DFT results

Formula & Space group & System & Functional & Result \\
\hline
RhCu$_{2}$In intermetallic & P4/mmm, tetragonal & - & r2SCAN & lattice constant a 3.796 Å; lattice constant c 3.936 Å; density 10.09 g/cm³; mean distance to the nearest neighbour 2.684 Å; shortest distance from Cu to its first shell of neighbours 2.684 Å; longest distance from Cu to its first shell of neighbours 2.734 Å \\
Hf$_{4}$FeZn$_{3}$ intermetallic & P4/mmm, tetragonal & non-spin-polarized & PBEsol & density of states within about 0.4 eV of the Fermi level 0.604 states/eV per atom; energy relative to the ferromagnetic start 49.68 meV per Fe atom \\